Computed values

Q: What does r²SCAN+rVV10 give for Y8CP3Te4 (R-3m, No. 166)?
A: The Bader volume averaged over Y sites is 15.8 Å^3, the Bader volume averaged over C sites is 23.8 Å^3, the Bader volume averaged over P sites is 31.0 Å^3 and the Bader volume averaged over Te sites is 38.6 Å^3.

Q: What does r2SCAN meta-GGA give for Nd2MgPtO6 (P2_1/c, No. 14)?
A: The Bader volume averaged over Nd sites is 15.8 Å^3, the Bader volume averaged over Mg sites is 4.4 Å^3, the Bader volume averaged over Pt sites is 12.0 Å^3 and the Bader volume averaged over O sites is 12.3 Å^3.

Q: What does r2SCAN meta-GGA give for Zr5BBi3 (P63/mcm)?
A: The Bader volume averaged over Zr sites is 16.5 Å^3, the Bader volume averaged over B sites is 16.0 Å^3 and the Bader volume averaged over Bi sites is 31.0 Å^3.

Task: estimate the r²SCAN+rVV10 result for RbBiCdSe3 (P2_1/m, No. 11).
Answer: Bader volume averaged over Rb sites 28.5 Å^3, Bader volume averaged over Bi sites 24.1 Å^3, Bader volume averaged over Cd sites 20.3 Å^3 and Bader volume averaged over Se sites 37.2 Å^3

Q: What does r2SCAN meta-GGA give for Ni4AgZn5 (P4/mmm)?
A: The Bader volume averaged over Ni sites is 12.1 Å^3, the Bader volume averaged over Ag sites is 16.9 Å^3 and the Bader volume averaged over Zn sites is 11.6 Å^3.

Task: estimate the r2SCAN meta-GGA result for ScRu2Sn (Fm-3m, No. 225).
Answer: Bader volume averaged over Sc sites 9.6 Å^3, Bader volume averaged over Ru sites 19.3 Å^3 and Bader volume averaged over Sn sites 16.8 Å^3

Task: estimate the r2SCAN meta-GGA result for Zr4PdZn3 (P4/mmm).
Answer: Bader volume averaged over Zr sites 16.3 Å^3, Bader volume averaged over Pd sites 22.7 Å^3 and Bader volume averaged over Zn sites 19.7 Å^3

Q: What does r²SCAN+rVV10 give for C6H8Cl8N4Pt (Pnnm, No. 58)?
A: The Bader volume averaged over Pt sites is 14.2 Å^3, the Bader volume averaged over C sites is 9.4 Å^3, the Bader volume averaged over N sites is 13.1 Å^3, the Bader volume averaged over H sites is 4.3 Å^3 and the Bader volume averaged over Cl sites is 29.0 Å^3.

Task: estimate the r2SCAN meta-GGA result for La3In2Al (P-3m1, No. 164).
Answer: Bader volume averaged over La sites 26.1 Å^3, Bader volume averaged over In sites 34.5 Å^3 and Bader volume averaged over Al sites 32.5 Å^3

Q: What does r2SCAN meta-GGA give for Au4SnSb3 (Pm-3m, No. 221)?
A: The Bader volume averaged over Au sites is 24.3 Å^3, the Bader volume averaged over Sn sites is 20.5 Å^3 and the Bader volume averaged over Sb sites is 22.5 Å^3.

Q: What does r²SCAN+U give for CuTeF6 (P-1)?
A: The Bader volume averaged over Cu sites is 8.8 Å^3, the Bader volume averaged over Te sites is 13.0 Å^3 and the Bader volume averaged over F sites is 15.2 Å^3.

Q: What does r2SCAN meta-GGA give for TaNbNiPd (P4mm)?
A: The Bader volume averaged over Ta sites is 15.5 Å^3, the Bader volume averaged over Nb sites is 15.1 Å^3, the Bader volume averaged over Ni sites is 13.5 Å^3 and the Bader volume averaged over Pd sites is 17.6 Å^3.

Q: What does r2SCAN meta-GGA give for PuRh3B2 (P6/mmm, No. 191)?
A: The Bader volume averaged over Pu sites is 18.6 Å^3, the Bader volume averaged over Rh sites is 15.2 Å^3 and the Bader volume averaged over B sites is 7.4 Å^3.

Q: What does r²SCAN+rVV10 give for C13H14N2O3 (P-1, No. 2)?
A: The Bader volume averaged over C sites is 9.1 Å^3, the Bader volume averaged over H sites is 6.1 Å^3, the Bader volume averaged over O sites is 15.1 Å^3 and the Bader volume averaged over N sites is 17.6 Å^3.

Task: estimate the r2SCAN meta-GGA result for La4Ag2N (C2/m, No. 12).
Answer: Bader volume averaged over La sites 27.2 Å^3, Bader volume averaged over Ag sites 32.6 Å^3 and Bader volume averaged over N sites 15.5 Å^3

Q: What does r2SCAN meta-GGA give for V4ZnGa3 (Pmna)?
A: The Bader volume averaged over V sites is 12.0 Å^3, the Bader volume averaged over Zn sites is 14.6 Å^3 and the Bader volume averaged over Ga sites is 16.3 Å^3.